Simulation summary

formula  space group  functional  remark  total magnetic moment per formula unit [μB]
α-FePO4  -  PBE  -  0.00
vacancy-ordered double perovskite K2OsBr6  -  HSEsol  -  2.00
Mn2HgS3  Imm2  revPBE  another spin order may be lower  10.00
Fe2Co3Pt3Ni4  P-1  HSE06  another spin order may be lower  16.84
Co2NiPt  I4/mmm  LDA (VWN)  another spin order may be lower  4.43
Mg4PdAg2Bi  P4/mmm  r2SCAN  -  0.00
YMoAlC  P21/m  r2SCAN  -  0.00
Fe6IrAl  C2/m  r2SCAN  another spin order may be lower  17.08
Ba3SrZr4O12  P42/nmc  r2SCAN  -  0.00
Mo2IrCo5  Amm2  MS-PBEl  other calculations of this phase find no net moment  3.57
RbFeCl3  Pm-3m  revTPSS  -  0.00
ThMg  P4/nmm  r2SCAN  -  0.00